Simulation summary

AlI3 (space group P21/c) by BLYP (remark: it relaxed far from the starting structure) => volume of the conventional unit cell 3284 Å³, number of formula units Z 4
MoCrCN (space group P3m1) by GGA-PBE (remark: doubtful) => volume of the conventional unit cell 37.24 Å³, number of formula units Z 1, volume per atom 9.309 Å³
InCu2S3 (space group Cm) by PET-OMat-S (machine-learned potential) => volume of the conventional unit cell 243.6 Å³, number of atoms in the cell 12, volume per atom 20.30 Å³
LaCuOSe (space group P4/nmm) by GGA-PBE => volume of the conventional unit cell (8 atoms) 146.7 Å³, volume per atom 18.34 Å³
Ga2Mo3VC2 (space group P3m1) by r2SCAN+SOC => volume of the conventional unit cell (8 atoms) 102.8 Å³
Sn2CdHgBa4 (space group R-3m) by LDA => volume of the conventional unit cell (hexagonal axes) 819.1 Å³, number of formula units Z 3
Th2Tl2Au2Se5S (space group Amm2) by GGA-PBEsol => volume of the conventional unit cell 630.0 Å³, number of atoms in the cell 24
ZnF2 (space group Pbcn) by revPBE+D3 => volume of the conventional unit cell (12 atoms) 139.2 Å³
scheelite-type YAsO4 by HSE06 => volume of the conventional unit cell 279.4 Å³, number of atoms in the cell 24
Pb3Zn2S4Te (space group R3m) by PET-MAD-S 1.6 (machine-learned potential) => volume of the conventional unit cell (hexagonal axes, Z = 3) 899.3 Å³
Sc8In2AlGa (space group Imm2) by MS-PBEl => volume of the conventional unit cell (24 atoms) 538.0 Å³, volume per atom 22.42 Å³
Zn3MgCd2O6 (space group P1) by r2SCAN+D3(BJ) => volume of the conventional unit cell 155.6 Å³, number of formula units Z 1, volume per atom 12.97 Å³
Fe4Sc3Si4 (space group Immm) by GGA-PBE => volume of the conventional unit cell (22 atoms) 321.2 Å³, volume per atom 14.60 Å³
Al6Cu3Rh (space group P3m1) by r²SCAN => volume of the conventional unit cell 147.9 Å³, number of atoms in the cell 10
SrZnPoO5 (space group C2/c) by r²SCAN => volume of the conventional unit cell 471.0 Å³, number of formula units Z 4, volume per atom 14.72 Å³
AlGaNAs (space group P3m1) by GGA-PBE => volume of the conventional unit cell (4 atoms) 68.46 Å³